Calculated properties

Formula; Symmetry; Method; Result
BaZnSeTe; R3m; GGA-PBE; "volume of the conventional unit cell (hexagonal axes) 361.1 Å³; number of atoms in the cell 12"
cubic NaTaO3; Pm-3m; r²SCAN; "conventional cell volume (5 atoms) 61.58 Å³; volume per atom 12.32 Å³"
Ca2InAl; Fm-3m; r²SCAN; "conventional cell volume 431.2 Å³; number of formula units Z 4"
CaNi2GaSi; I4mm; HSE; "cell volume 161.5 Å³; number of atoms in the cell 10; volume per atom 16.15 Å³"
GeSiN2O; P21; r²SCAN; cell volume V (10 atoms) 128.1 Å³
Sr4Pd3Au5Sn2Ge6; Fmm2; MACE-MPA-0 (machine-learned potential); "volume of the conventional unit cell 1792 Å³; number of formula units Z 4; volume per atom 22.40 Å³"
Zr4PtCu; P4/mmm; r²SCAN; "conventional cell volume 118.5 Å³; number of formula units Z 1"
VAu3; R-3m; GGA-PBEsol; "unit cell volume (hexagonal axes) 199.2 Å³; number of formula units Z 3"
Zr2GeSiSe2; Immm; r²SCAN; "unit cell volume 227.5 Å³; number of formula units Z 2"
NaCl-type tin monosulfide; -; rev-vdW-DF2; unit-cell volume (8 atoms) 196.7 Å³
LaYO2H2; P-4m2; MS1; "unit cell volume (Z = 2) 164.4 Å³; volume per atom 13.70 Å³"
Ti4VSn3; I4/mmm; r²SCAN; cell volume (Z = 2) 291.2 Å³
TiAu4Zn5; P4/mmm; r²SCAN; unit cell volume (Z = 1) 156.2 Å³
BGa2As2Sb; P3m1; PET-OMat-S (machine-learned potential); cell volume V (6 atoms) 131.7 Å³
Ag3Al4; R-3m; r²SCAN; "unit cell volume (hexagonal axes) 345.3 Å³; number of formula units Z 3; volume per atom 16.44 Å³"
Mg12Ag2AlGa; Cmmm; PET-OMat-S (machine-learned potential); "cell volume 671.3 Å³; number of atoms in the cell 32; volume per atom 20.98 Å³"